At the GGA-PBEsol level, InGa2N2Sb (Cm) shows a volume of 19 Å³/atom.

At the PET-OMat-S+D3(BJ) (machine-learned potential) level, RbBiSTe (R3m) shows a volume of 33 Å³/atom.

According to r²SCAN, Pd5Si3 (palladium silicide) (Amm2) has a volume of 15 Å³/atom.

At the PET-OMat-S (machine-learned potential) level, the K-Hg-Bi compound KHg4Bi3 (P4/mmm) (-3% biaxial strain parallel to (001)) shows a volume of 34 Å³/atom.

According to r²SCAN, RbUSbO6 (Imma) has a volume of 17 Å³/atom.

According to SevenNet-0 (machine-learned potential), LaCr2Si2C (P4/mmm) (uniaxial strain ε = -1% along [001]) has a volume of 15 Å³/atom.

According to GGA-PBEsol, TaW4Cr4 (I4/mmm) has a volume of 14 Å³/atom.

At the r2SCAN+U level, AgCu3F9 (silver copper fluoride) (P21) shows a volume of 12 Å³/atom.

According to SevenNet-l3i5 (machine-learned potential), ZrPdNi2Si4 (zirconium palladium nickel silicide) (Pm) has a volume of 14 Å³/atom.

At the r²SCAN level, Th2C2Bi (C2/c) shows a volume of 23 Å³/atom.

At the r2SCAN+rVV10 level, TaNbTe4 (tantalum niobium telluride) (P1) shows a volume of 27 Å³/atom.

According to GGA-PBEsol, Ti4CrN4 (titanium chromium nitride) (I4/m) has a volume of 10 Å³/atom.